First-principles data

[r²SCAN] Fe6P2H (space group Fm-3m, no. 225): net magnetic moment μ = 1.89 μ_B/atom
[r²SCAN] Rb2Mg(SO4)2·6H2O (space group P21/c, no. 14): NN H–O separation = 0.98 Å, NN S–O separation = 1.48 Å, NN Mg–O separation = 2.03 Å, NN Rb–O separation = 2.86 Å
[r²SCAN] intermetallic Mg3Ag2Zn5 (space group P-1, no. 2): formation energy from the elements = -0.12 eV per atom
[AM05] CVMo (space group P3m1, no. 156), m/n superlattice, m = 1, n = 1: atomic volume = 11.4 Å^3/atom
[PBEsol] chalcopyrite CuBS2, Zr_{Cu}, substitution level 1/10: substitution energy E_sub = 2.22 eV
[r²SCAN+rVV10 shifted to the HSE06 gap] manganese phosphorus trisulfide (space group R-3, no. 148): refractive index for 589 nm light polarised normal to the c axis = 2.69, refractive index along the c axis at 589 nm = 2.32
[r²SCAN] CdGeAsP (space group I212121), (110) surface, ending in P over CdGe, from the bulk band edges: valence band maximum below the vacuum level = 5.18 eV
[r²SCAN] BaPt2Ge2 (barium platinum germanide) (space group C2/c, no. 15): EFG tensor eigenvalue Vzz for Ba = -4.18 ×10²¹ V/m², Ba quadrupolar asymmetry parameter ηQ = 0.82, magnitude of the Ba quadrupole coupling constant = 23.8 MHz, highest Ba NQR frequency = 13.2 MHz, EFG tensor eigenvalue Vzz for Ge = -9.62 ×10²¹ V/m², Ge quadrupolar asymmetry parameter ηQ = 0.69
[r²SCAN] Nb14WAu (space group Cmmm): ⟨V_Bader⟩(Nb) = 17.2 Å3, ⟨V_Bader⟩(W) = 20.8 Å3, ⟨V_Bader⟩(Au) = 22.5 Å3
[r²SCAN+rVV10] Ba4SrTe5 (barium strontium telluride) (space group R-3m, no. 166): NN Sr–Te separation = 3.38 Å, NN Ba–Te separation = 3.50 Å
[r²SCAN+rVV10] CaBiS2F(1 0 0) surface (space group P4/nmm, no. 129), top layer CaBiS2F, then CaBiS2F, from the bulk band edges: surface electron affinity (EA) = 3.96 eV
[r²SCAN+rVV10 with HSE06 band edges] CaAg2SiSe4 (space group I222, no. 23), P_{Si}: ZPL energy for electron capture by the +1 charge state = 0.53 eV, reorganization energy for electron capture by the q = +1 defect = 0.49 eV, mean phonon energy of the q → q − 1 electron-capture transition with q = +1 = 18 meV, lower-bound Huang-Rhys factor for capture of an electron by the defect with charge +1 = 26.7, classical electron capture barrier ΔEb (initial charge +1) = 0.00 eV
[r²SCAN] intermetallic Zr4Ir7Ga6 (space group Im-3m, no. 229): EFG tensor eigenvalue Vzz for Zr = 15.4 ×10²¹ V/m², Zr quadrupolar asymmetry parameter ηQ = 0.00, magnitude of the Zr quadrupole coupling constant = 65.5 MHz, highest Zr NQR frequency = 19.7 MHz, EFG tensor eigenvalue Vzz for Ga = -2.71 ×10²¹ V/m², Ga quadrupolar asymmetry parameter ηQ = 0.00
[r²SCAN] Hf3Ru3Ge2Si (space group P-62m, no. 189): shear modulus = 109 GPa, Young's modulus = 277 GPa, Poisson's coefficient ν = 0.28, calculated density = 11.7 g/cc, bulk modulus of elasticity = 206 GPa, universal anisotropy = 0.08
[r²SCAN] spinel CuFeRh4S8 (space group F-43m): ⟨V_Bader⟩(Cu) = 14.4 Å3, ⟨V_Bader⟩(Fe) = 12.9 Å3, ⟨V_Bader⟩(Rh) = 13.7 Å3, ⟨V_Bader⟩(S) = 19.6 Å3
[r²SCAN+U] Mg2Ta2VO8 (magnesium tantalum vanadium oxide) (space group C2/c, no. 15): formation energy from the elements = -3.04 eV per atom